DFT results

| Formula | Space group | System | Theory | Remark | Result | observed |
|---|---|---|---|---|---|---|
| luzonite-type InGa$_3$As$_4$ | - | Ga$_{\mathrm{i}}$, under the most favorable growth conditions for the defect | r2SCAN+rVV10 with HSE06 band edges | further charges may be stable | energy of formation for net charge +3 with the electron chemical potential at the VBM 1.99 eV; energy of formation for net charge +2 with the electron chemical potential at the VBM 1.97 eV; energy of formation for net charge +1 with the electron chemical potential at the VBM 2.03 eV; energy of formation for net charge 0 with the electron chemical potential at the VBM 3.02 eV | - |
| InVO4 | C2/m | - | r2SCAN shifted to the HSE06 gap | - | index of refraction at 589 nm for light polarized 25° from the c-axis 2.14; 589 nm refractive index along an indicatrix axis inclined at 42° to a 2.32; n$_b$(589 nm) 2.47 | - |
| MgCu$_2$Ga | Fm$\bar{3}$m, no. 225 | - | r²SCAN | - | theoretical energy band gap 0.00 eV | - |
| (101) CaAu$_2$Ge$_2$ surface | I4/mmm, no. 139 | outermost layer half a layer of Ca, subsurface Au | r²SCAN | - | surface energy per unit area 0.72 J m-2 | - |
| Y$_3$MgAgAu$_2$In$_2$ | Amm2, no. 38 | - | r²SCAN | metallic, and in good metals electrons carry most of the heat | bulk-to-shear modulus ratio 2.14; longitudinal sound velocity 4.03 km/s; shear sound velocity 2.16 km/s; mean acoustic wave velocity 2.41 km/s; Θ$_D$ 253 K; κ$_{min}$ 0.58 W m⁻¹ K⁻¹ | - |
| KAsS3 | P21 | - | r2SCAN+rVV10 | - | NN S–S separation 2.04 Å; closest As–S contact distance 2.14 Å; closest K–S contact distance 3.27 Å | - |
| cubic GaAs(111)B with a cubic Mg$_2$Ge(111) overlayer, lattice match 2 | - | - | r2SCAN+rVV10 with HSE06 band edges | - | valence-band edge of Mg$_2$Ge above that of GaAs -0.468 eV; conduction-band edge of Mg$_2$Ge above that of GaAs -1.35 eV | - |
| tetragonal BaTiO$_3$ | P4mm, no. 99 | - | r²SCAN | - | theoretical energy band gap 2.23 eV | band gap 3.2 eV (tetragonal) |
| Pd$_4$SnSi$_3$ | Pm, no. 6 | - | r²SCAN | - | worst-axis ρ$_{0λ}$ 18.8 ×10⁻¹⁶ Ω m² | - |
| MgCu$_5$ | C2/m, no. 12 | - | r²SCAN | - | modulus of rigidity (G) 46.6 GPa; Young's modulus of elasticity 124 GPa; Poisson ratio 0.33; volumetric mass density 7.63 g/cm^3; bulk modulus −V(∂P/∂V) 125 GPa; universal anisotropy 2.4 | - |
| Sr$_4$CuTi$_3$O$_{12}$ | Im$\bar{3}$m, no. 229 | - | r²SCAN | - | wavelength of the reflectance dip 540 nm; minimum reflectance of the dip 10 % | - |
| MnGa$_2$Al$_6$ | P$\bar{6}$2m, no. 189 | - | r²SCAN | - | C$_{11}$ 134 GPa; C$_{12}$ 61.6 GPa; C$_{13}$ 67.2 GPa; C$_{33}$ 115 GPa; C$_{44}$ 35.6 GPa | - |
| (001) orthorhombic LuFeO$_3$ surface | Pnma, no. 62 | 10.1 Å thick film | HSE06 | - | maximum site-projected spin moment 4.161 μ_B | - |
| graphite/1L h-BN | - | - | r2SCAN+rVV10 | - | unrelaxed W$_{sep}$ 0.347 J m-2; out-of-plane spacing between the 2D layer and the electrode 3.341 Å; work function Φ of the contact 4.311 eV; ΔE$_{vac}$ on adding the sheet 0.126 eV | - |
| Na$_2$Y$_3$AgTe$_6$ | C2/m, no. 12 | - | HSE06 | - | theoretical smallest direct band-gap energy E$_g$,dir 2.16 eV; theoretical band gap including spin-orbit coupling 1.49 eV | - |
| paraelectric SbSI | - | - | r2SCAN+rVV10 shifted to the HSE06 gap | - | theoretical onset energy in excess of the band gap E$_g$ 0.15 eV; direct absorption onset at α = 10 μm⁻¹ 2.58 eV; direct absorption coefficient at 589 nm 0.00 per μm; ideal solar conversion efficiency of a 0.5 micron thick PV cell without phonon-assisted absorption 13.3 % | - |
| FeF$_4$ | I4$_1$md, no. 109 | - | HSE06 | - | volume 12.8 Å^3/atom | - |
| Zr$_2$MnOs$_3$ | R$\bar{3}$m, no. 166 | - | r²SCAN | - | theoretical band gap including spin-orbit coupling 0.00 eV | - |
| Ta$_6$Cr$_5$Al | Immm, no. 71 | - | r²SCAN | - | worst-axis ρ$_{0λ}$ 22.2 ×10⁻¹⁶ Ω m² | - |
| Y$_3$Mg$_3$IrCuAg | P$\bar{6}$, no. 174 | - | r²SCAN | - | plasma frequency ω$_p$ 3.24 eV; rms Fermi velocity ⟨v_F²⟩^(1/2) 3.08 ×10⁵ m/s; interconnect figure of merit ρλ 16.8 ×10⁻¹⁶ Ω m²; minimum plasma frequency 2.56 eV; maximum plasma frequency 4.29 eV; electrical resistivity times electron mean free path (ρ·λ) for transport along the best axis 10.3 ×10⁻¹⁶ Ω m² | - |
| Cu$_{20}$Fe$_2$O$_{13}$ | C2, no. 5 | - | r2SCAN+U | - | net magnetic moment μ 0.00 μB per atom | - |
| La$_2$MgAlN | P4/mmm, no. 123 | - | r²SCAN | - | C$_{11}$ 146 GPa; C$_{12}$ 27.4 GPa; C$_{13}$ 49.9 GPa; C$_{33}$ 96.4 GPa; C$_{44}$ 61.1 GPa; C$_{66}$ 35.2 GPa | - |
| CoTeO$_4$ | P2$_1$/c, no. 14 | - | HSE06 | - | high-frequency dielectric constant 4.36; index of refraction (n) 2.09; birefringence Δn 0.094; electronic zero-frequency reflectivity R(0) 0.124; electronic contribution to the polarizability 8.49 Å³ per formula unit | - |
| CuTiTe$_2$ | P2$_1$/m, no. 11 | - | r²SCAN | - | volume scaling exponent of the magnetic moment 0.42; bulk modulus −V(∂P/∂V) 53.1 GPa | - |
| CaLaF5 | C2/c | - | r²SCAN | has imaginary modes | high-frequency dielectric constant 2.46; index of refraction (n) 1.57; birefringence Δn 0.039; electronic zero-frequency reflectivity R(0) 0.049; electronic contribution to the polarizability 7.74 Å³ per formula unit; highest LO frequency of the IR-active modes 491 cm-1 | - |
| Mg$_3$CdTeS$_3$ | R3m, no. 160 | -0.5% uniaxial strain parallel to [11$\bar{2}$0] | SCAN+rVV10 | - | volume 25.3 Å^3/atom | - |
| HfZn$_2$Ge$_2$ | Cmcm, no. 63 | - | r²SCAN | - | modulus of rigidity (G) 44.4 GPa; Young's modulus of elasticity 118 GPa; Poisson ratio 0.32; volumetric mass density 9.25 g/cm^3; bulk modulus −V(∂P/∂V) 110 GPa; universal anisotropy 1.2 | - |
| Rb$_2$PbThSe$_4$ | P2/m, no. 10 | - | r2SCAN+rVV10 shifted to the HSE06 gap | - | refractive index n for 589 nm light polarised normal to (001) 2.45; n$_b$(589 nm) 2.71; n (E ∥ a, λ = 589 nm) 2.77 | - |
| Cr(SO$_4$)F | C2/c, no. 15 | at T = 600 K | r2SCAN+U | - | κ$_{ph}$ 3.0 W m⁻¹ K⁻¹; κ$_{lat}$ without phonon-isotope scattering 3.0 W m⁻¹ K⁻¹; lattice thermal conductivity at a grain size of 100 nm 2.6 W m⁻¹ K⁻¹; lattice thermal diffusivity (D$_{lat}$) 0.96 mm²/s; ρc_v 3.12 MJ/(m³ K); heat-capacity-weighted anharmonic phonon linewidth as a percentage of frequency 5.2 | - |
| Li$_7$TaO$_6$ | R3, no. 146 | +3% shear, axes [11$\bar{2}$0] and [1$\bar{1}$00] | r²SCAN | - | direction-averaged hole mass m$_h$ (harmonic mean) 1.215 mₑ; strain energy 1.482 meV per atom; τ$_{shear}$ 1.694 GPa | - |
| TaMo$_2$S$_6$ | P6$_3$/mcm, no. 193 | - | r2SCAN with the coupling to phonons | - | linear specific heat coefficient at the r2SCAN level 11.27 mJ/(mol K²) | - |
| HfZr$_2$Co | Pnma, no. 62 | - | r²SCAN | - | density of states at the Fermi energy including spin-orbit interaction 1.20 per eV per atom; E$_{coh}$ (SOC) 5.57 eV/atom | - |